First-principles data

PbO2 (I4/m) by r2SCAN shifted to the HSE06 gap → long-wavelength limit of the optical refractive index n$_∞$ 2.18, optical dielectric constant 4.75, refractive index at 589 nm 2.52, long-wavelength birefringence 0.084, birefringence at a wavelength of 589 nm 0.110, direct absorption onset at α = 1 μm⁻¹ 1.97 eV; vs measured: PbO2 (P42/mnm): refractive index 2.3 (at 589 nm); PbO2 (plattnerite, P42/mnm): size of the birefringence 0.005 (at 589 nm); PbO2 (rutile type, P42/mnm): electronic permittivity 6.76 (from n squared)
RbAl(NH$_2$)$_4$ (P4/n) by r2SCAN+rVV10 shifted to the HSE06 gap → long-wavelength limit of the optical refractive index n$_∞$ 1.64, optical dielectric constant 2.70, refractive index at 589 nm 1.66, long-wavelength birefringence 0.022, birefringence at a wavelength of 589 nm 0.026, constringence 48